First-principles data

When NbTa2W3 intermetallic [P-3m1, No. 164] is calculated with GGA-PBEsol, the resistivity times mean free path, ρλ (in the basal plane) is 6.742 10⁻¹⁶ Ω m², the resistivity times mean free path, ρλ (along c) is 7.344 10⁻¹⁶ Ω m², the Poisson's ratio (Hill average) is 0.363, the longitudinal speed of sound in a polycrystal is 4.633 km/s, the transverse speed of sound in a polycrystal is 2.150 km/s and the elastic Debye temperature is 283.3 K.
When NiSi2 [Fm-3m] (+3.6% biaxial strain in the (111) plane, other dimensions held) is calculated with DFT-LDA, the resistivity times mean free path, ρλ (in the basal plane) is 11.14 10⁻¹⁶ Ω m², the resistivity times mean free path, ρλ (along c) is 13.11 10⁻¹⁶ Ω m², the energy relative to the unstrained cell is 36.10 meV/atom and the mean in-plane stress, positive in tension is 11.60 GPa.
When NbCuRhAl [P4mm] is calculated with r²SCAN, the resistivity times mean free path, ρλ (in the basal plane) is 8.530 10⁻¹⁶ Ω m² and the resistivity times mean free path, ρλ (along c) is 17.76 10⁻¹⁶ Ω m².
When TiZrCN [R3m, No. 160] (keeping the HfZrCN lattice) is calculated with GGA-PBEsol, the resistivity times mean free path, ρλ (in the basal plane) is 10.26 10⁻¹⁶ Ω m² and the resistivity times mean free path, ρλ (along c) is 10.07 10⁻¹⁶ Ω m².
When V2AgGa intermetallic [P4/mmm, No. 123] is calculated with r²SCAN, the resistivity times mean free path, ρλ (in the basal plane) is 7.355 10⁻¹⁶ Ω m² and the resistivity times mean free path, ρλ (along c) is 14.42 10⁻¹⁶ Ω m².
We ran GGA-PBEsol on Hf2Al intermetallic [P63/mmc, No. 194] and found that its resistivity times mean free path, ρλ (in the basal plane) is 12.99 10⁻¹⁶ Ω m², its resistivity times mean free path, ρλ (along c) is 10.40 10⁻¹⁶ Ω m², its Poisson's ratio (Hill average) is 0.272, its longitudinal speed of sound in a polycrystal is 4.309 km/s, its transverse speed of sound in a polycrystal is 2.412 km/s and its elastic Debye temperature is 298.0 K.
We ran GGA-PBEsol on Cu [Fm-3m] (-1% uniaxial strain along [001]) and found that its resistivity times mean free path, ρλ (in the basal plane) is 6.486 10⁻¹⁶ Ω m², its resistivity times mean free path, ρλ (along c) is 6.516 10⁻¹⁶ Ω m², its energy relative to the unstrained cell is 0.159 meV/atom and its uniaxial stress, positive in tension is -0.572 GPa.
We ran r²SCAN on MgAgCu2 intermetallic [P4/mmm, No. 123] and found that its resistivity times mean free path, ρλ (in the basal plane) is 7.705 10⁻¹⁶ Ω m² and its resistivity times mean free path, ρλ (along c) is 8.021 10⁻¹⁶ Ω m².
We ran r²SCAN on BaRhAu2 intermetallic [R-3m, No. 166] (keeping the BaRhCu2 lattice) and found that its resistivity times mean free path, ρλ (in the basal plane) is 10.57 10⁻¹⁶ Ω m² and its resistivity times mean free path, ρλ (along c) is 33.95 10⁻¹⁶ Ω m².
When SrAg3Ga [I4mm] is calculated with GGA-PBEsol, the resistivity times mean free path, ρλ (in the basal plane) is 12.67 10⁻¹⁶ Ω m², the resistivity times mean free path, ρλ (along c) is 21.07 10⁻¹⁶ Ω m², the Poisson's ratio (Hill average) is 0.427, the longitudinal speed of sound in a polycrystal is 3.300 km/s, the transverse speed of sound in a polycrystal is 1.176 km/s and the elastic Debye temperature is 142.1 K.